Computed values

According to r2SCAN+rVV10, cubic barium stannate (100) covered by tetragonal magnesium tantalate (100) has a work of separation of 1.41 J/m2, a shortest distance across the interface of 1.85 Å and a dipole potential step across the interface of 1.60 eV.
According to DFT (LDA), a two-dimensional structure of Mo2 S2 Se1 Te1 has an electron band mass of 0.57 m_e.
According to DFT (r2SCAN), Ba1 O5 Pt1 Sm2 (#127) has an electron Fröhlich coupling constant of 2.26, a stabilisation energy of the electron polaron of 108 meV, an electron polaron effective mass of 1.1 m_e, a valence-band Fröhlich constant of 4.37, a binding energy of the hole polaron of 217 meV and a mean polar LO phonon energy of 47 meV.
At the r2SCAN+rVV10 level, a sheet of AgBSe2 (P-1) (2 layers) shows an electron band mass of 0.44 m_e.
At the r2SCAN+rVV10 level, indium monoselenide (0001) (P6̄m2) covered by cubic Mo₃Ga(111) (remark: this method failed a lab check: work of separation) shows a work of separation of 1.81 J/m2.
According to hybrid DFT (HSE06), N vacancy in beta-Si3N4 (P63/m) has a metastable (+3/+2) level relative to the valence band maximum of 1.06 eV, a metastable (+3/+2) level's depth below the conduction band minimum of 4.71 eV, a metastable (+2/+1) level relative to the valence band maximum of 0.05 eV and a metastable (+2/+1) level's depth below the conduction band minimum of 5.73 eV.
At the PBEsol+U level, Cr1 Cs1 S7 Sb2 (#5) (parallel magnetic moments) shows a largest on-site spin moment of 2.878 Bohr magnetons.
At the DFT (r2SCAN) level, Ag7 La1 Zn5 (#44) shows an E_f of -0.17 eV atom⁻¹.
According to r2SCAN and PBEsol+U, Cr1 In1 S4 Zn1 (#74) has a total (electronic + ionic) dielectric constant of 13.2.
According to HSE06 + SOC, electrons as charge carriers in C₂H₃AgN₄ (#15) has a 300 K Seebeck coefficient when doped to 1e+18 carriers per cubic centimeter of -558 uV/K, a 300 K Seebeck coefficient when doped to 1e+19 carriers per cubic centimeter of -361 uV/K, a 300 K Seebeck coefficient when doped to 1e+20 carriers per cubic centimeter of -175 uV/K and a 300 K Seebeck coefficient when doped to 1e+21 carriers per cubic centimeter of -47 uV/K.
According to r2SCAN+rVV10, P21212 Pd7Se4(100) on P21/m TiS3(101), fit 2 has a shortest distance across the interface of 2.33 Å.
According to r2SCAN + SOC, holes in MgIn2SnAs4 (I-42m) (remark: The undoped crystal's own electrons and holes change the coefficient by 10 μV/K or more up to 10¹⁸ per cm³ at 600 K and up to 10¹⁹ at 900 K, and the second set's often at heavier doping and lower temperature too. Those values hang on the gap, and on giving electrons and holes the same relaxation time. r2SCAN usually makes a gap too narrow. HSE06 gives these bands a gap of 0.85 eV) has a 300 K Seebeck coefficient when doped to 1e+18 carriers per cubic centimeter of 472 uV/K, a 300 K Seebeck coefficient when doped to 1e+19 carriers per cubic centimeter of 279 uV/K, a 300 K Seebeck coefficient when doped to 1e+20 carriers per cubic centimeter of 119 uV/K and a 300 K Seebeck coefficient when doped to 1e+21 carriers per cubic centimeter of 46 uV/K.
At the DFT-PBEsol level, Ni1 Rh5 (#123) (uniaxial strain ∥ [001]: -1%) shows a wavenumber of the lowest-lying optical phonon at the Brillouin zone centre (negative if imaginary) of 103.6 1/cm.
According to DFT (r2SCAN), Au7 Bi2 Ge1 (#115) has a ρλ along the worst axis of 36.2 ×10⁻¹⁶ Ω m².
According to hybrid DFT (HSE06), As2 Be3 (#206) has a theoretical direct gap Eg^dir of 1.26 eV.
At the DFT (r2SCAN) level, Ce3 Ho1 N6 Pm2 (#12) shows a volume of 16.0 Å^3/atom.
At the DFT-PBEsol level, Hg4 Mg1 Se4 Te2 Zn1 (#21) shows an E_f of -0.41 eV atom⁻¹.
At the DFT (r2SCAN) level, C2 N1 V6 (#164) shows a bare conduction-electron plasma energy Ep of 2.08 eV, a minimum Drude plasma frequency over polarization directions of 1.81 eV, a lowest plasmon energy of 13.37 eV, a solar absorptance at zero transmittance of 40 %, a daylight transmittance of a 10 nm film of 17 % and a hyperbolic window width of 0.00 eV.
At the HSE06 + SOC level, electrons as charge carriers in B1 S4 Sb1 Sn1 (#4) shows a peak thermoelectric power factor per relaxation time at room temperature of 11 ×10¹⁰ W/(m K² s), a peak thermoelectric power factor per relaxation time at 600 K of 31 ×10¹⁰ W/(m K² s) and a peak thermoelectric power factor per relaxation time at 900 K of 45 ×10¹⁰ W/(m K² s).
At the r2SCAN+rVV10 level, C₁₃H₉ClFNO (#9) shows a VB1–VB2 splitting of 0.00 eV.
At the DFT (r2SCAN) level, Ti4SnSe8 (R-3m) shows a net spin magnetic moment including spin–orbit interaction of 1.98 μB per formula unit.
At the DFT (r2SCAN) level, Ag2 Mg1 O4 (#88) shows a volumetric mass density of 6.33 g cm⁻³.
According to DFT (r2SCAN), As4 Co3 La2 Ni1 (#115) has a stiffness matrix element C11 of 217 GPa, a stiffness matrix element C12 of 70.3 GPa, a stiffness matrix element C13 of 87.8 GPa, a stiffness matrix element C33 of 213 GPa, a stiffness matrix element C44 of 85.4 GPa and a stiffness matrix element C66 of 54.5 GPa.
According to DFT (r2SCAN), Al5 Co1 Sc3 (#38) has an average Bader charge of Sc of 1.40 e, an average Bader charge of Co of -3.71 e and an average Bader charge of Al of -0.10 e.
According to DFT (r2SCAN), Cu1 Ga1 In1 (#129) has an absorption cross section per particle volume (C_abs/V) for a small sphere immersed in water, 400 to 700 nm of 7.0 μm²/μm³ and an absorption cross section per particle volume (C_abs/V) for a small sphere immersed in water, 700 to 1350 nm of 3.5 μm²/μm³.
According to DFT (r2SCAN), Ca1 Y1 Zn3 (#63) has a L* value of 86, a redness (a*) of -2, a CIELAB b* (+ yellow, − blue) of 13 and a chroma (C*ab) of 13.
According to r2SCAN+rVV10, La4 N2 Se1 Te2 (#12) has a root-mean-square displacement of La along one axis at 0 K of 0.035 Å, a root-mean-square displacement of N along one axis at 0 K of 0.059 Å, a root-mean-square displacement of Te along one axis at 0 K of 0.041 Å and a root-mean-square displacement of Se along one axis at 0 K of 0.042 Å.
At the hybrid DFT (HSE06) level, Ge1 Li2 Ra1 Se4 (#121) (biaxially strained by -0.8% in the (001) plane) shows a wavenumber of the lowest-lying optical phonon at the Brillouin zone centre (negative if imaginary) of 55.15 1/cm.
According to HSE06 + SOC, holes in Sb2SeS2 (Pnma) has a peak thermoelectric power factor per relaxation time at room temperature of 12 ×10¹⁰ W/(m K² s), a peak thermoelectric power factor per relaxation time at 600 K of 32 ×10¹⁰ W/(m K² s) and a peak thermoelectric power factor per relaxation time at 900 K of 53 ×10¹⁰ W/(m K² s).
According to DFT (r2SCAN), Ti6Al2N (I4/mmm) has a net magnetization of 0.065 T and a Fermi-level spin polarization of -48 %.
At the r2SCAN shifted to the HSE06 gap level, Ge1 K2 O4 Pb1 (#31) shows a direct optical absorption onset E_onset at 1 μm⁻¹ of 4.42 eV, a theoretical E_onset − Eg of 0.01 eV, a direct optical absorption onset E_onset at 10 μm⁻¹ of 4.62 eV, an optical absorption coefficient for vertical transitions at a wavelength of 589 nm of 0.00 per μm and a limiting efficiency of a 0.5-micrometre-thick solar cell based on the direct absorption spectrum of 0.0 %.
According to PET-MAD-S 1.6 (machine-learned potential), ordered In₀.₈₇₅Al₀.₁₂₅P (#25) has a volume of 21.1 Å^3/atom.